Simulation summary

cubic ScN(100)/trigonal BaMg2Bi2(10-11) | r²SCAN+rVV10 | work of separation per unit area 0.61 J m⁻² | d_min (film–substrate) 2.12 Å